{"compound": "mercury telluride (HgTe)", "space_group": "P3221, #154", "method": "r2SCAN+rVV10", "unit cell volume [Å³]": 185.0, "number of atoms in the cell": 6}
{"compound": "B2 TiPt", "method": "PBE", "cell volume V [Å³]": 32.12, "number of formula units Z": 1, "volume per atom [Å³]": 16.06}
{"compound": "Si2Ge3", "space_group": "R3m, #160", "method": "PET-OMAD-S (machine-learned potential)", "conventional cell volume (hexagonal axes) [Å³]": 645.6, "number of formula units Z": 6, "volume per atom [Å³]": 21.52}
{"compound": "bismuth oxide (Bi2O3)", "space_group": "Fd-3m, #227", "method": "r2SCAN+D3(BJ)", "unit cell volume (Z = 16) [Å³]": 1399}
{"compound": "CaCu4Bi2 intermetallic", "space_group": "R-3m, #166", "method": "LDA", "cell volume (hexagonal axes) [Å³]": 389.1, "number of atoms in the cell": 21}
{"compound": "Y5GeS4", "space_group": "I4/m, #87", "method": "PBEsol", "unit cell volume [Å³]": 424.4, "number of atoms in the cell": 20, "volume per atom [Å³]": 21.22}
{"compound": "indium gallium selenide InGaSe2", "space_group": "R3m, #160", "method": "PET-MAD-S 1.6+D3(BJ) (machine-learned potential)", "unit cell volume (hexagonal axes) [Å³]": 321.0, "number of formula units Z": 3}
{"compound": "ZrCu4Cd intermetallic", "space_group": "F-43m, #216", "method": "r2SCAN", "volume of the unit cell [Å³]": 343.0, "number of formula units Z": 4}
{"compound": "NbWTiC3", "space_group": "P3m1", "method": "HISS+SOC", "conventional cell volume (6 atoms) [Å³]": 78.00, "volume per atom [Å³]": 13.00}
{"compound": "Ru3Pt", "space_group": "Pmm2", "method": "PBEsol", "conventional cell volume (Z = 1) [Å³]": 54.89}
{"compound": "cadmium mercury oxide CdHgO2", "space_group": "R-3m, #166", "method": "SevenNet-l3i5 (machine-learned potential)", "unit-cell volume (hexagonal axes) [Å³]": 209.3, "number of formula units Z": 3, "volume per atom [Å³]": 17.44}
{"compound": "LiMnBi intermetallic", "space_group": "P4/nmm, #129", "method": "r2SCAN+rVV10", "cell volume (6 atoms) [Å³]": 142.5}
{"compound": "hafnium gallium silicide Hf4GaSi", "space_group": "I422, #97", "method": "PBEsol", "unit cell volume [Å³]": 223.9, "number of atoms in the cell": 12}
{"compound": "α-quartz silica", "method": "non-SCC DFTB (tight binding)", "cell volume [Å³]": 110.7, "number of formula units Z": 3}
{"compound": "iridium(III) sulfide (Ir2S3)", "space_group": "Pbcn, #60", "method": "vdW-DF2", "conventional cell volume (20 atoms) [Å³]": 353.0, "volume per atom [Å³]": 17.65}
{"compound": "calcium magnesium lead phosphide CaMgPb2P4", "space_group": "Aem2, #39", "method": "PBEsol", "unit cell volume (32 atoms) [Å³]": 907.8}